skutterudite EuOs<sub>4</sub>Sb<sub>12</sub> by revPBE => longitudinal velocity of sound 4.07 km/s, v<sub>T</sub> 2.22 km/s, Debye temperature θ<sub>D</sub> 250 K; vs measured: Debye temperature 304 K (filled skutterudite, single crystal, calorimetric, fitted together with an Einstein mode)
CaMgSi (calcium magnesium silicide) (Pnma, no. 62) by BLYP => longitudinal velocity of sound 6.65 km/s, v<sub>T</sub> 4.13 km/s, Debye temperature θ<sub>D</sub> 472 K